First-principles data

Calculations on BaRh6Ge4 [P-6m2] with r2SCAN yield an E_above_hull of 7 meV per atom, an E_coh per atom of 5.19 eV per atom, a total density of states (TDOS) at EF of 0.37 per eV per atom, a γ_band of 9.6 mJ/(mol K²) and a density of 9.79 g/cm³.
With r2SCAN, we obtain for Ba3InRu2O9 [P-3m1] an E_above_hull of 18 meV per atom, an E_coh per atom of 5.25 eV per atom, a total density of states (TDOS) at EF of 0.20 per eV per atom, a γ_band of 7.0 mJ/(mol K²) and a density of 7.14 g/cm³.
With r2SCAN, we obtain for UN [R-3m] an E_above_hull of 0.0 meV per atom, an E_coh per atom of 6.64 eV per atom, a total density of states (TDOS) at EF of 0.60 per eV per atom, a γ_band of 2.84 mJ/(mol K²), a density of 14.14 g/cm³ and a spin-orbit-corrected formation energy per atom of -1.557 eV per atom. When UN (Fm-3m) is measured, the cohesive energy is 1286 kJ/mol (heats of formation) and the formation enthalpy is -290 kJ/mol (298 K, recommended weighted average, calorimetry). When UN (NaCl type, Fm-3m) is measured, the Sommerfeld coefficient is 49 mJ/(mol K²). When UN (phase not stated) is measured, the density is 14.3 g/cm³ (298 K, cubic).
With r2SCAN, we obtain for Ca2Ir3Sn5 [Cmc21] an E_above_hull of 35 meV per atom, an E_coh per atom of 4.72 eV per atom, a total density of states (TDOS) at EF of 0.52 per eV per atom, a γ_band of 12.2 mJ/(mol K²), a density of 9.75 g/cm³ and a spin-orbit-corrected formation energy per atom of -0.522 eV per atom.